crystal  space group  system  method  room-temperature linewidth of the acceptor emission band [eV]  Huang-Rhys factor of the defect
Cs3TaSe4  Pnma  As on Se's site  r²SCAN+rVV10  0.35  18.3